LDA run on In4Pb (C2/m) finished: unit cell volume = 256.9 Å³, number of atoms in the cell = 10, volume per atom = 25.69 Å³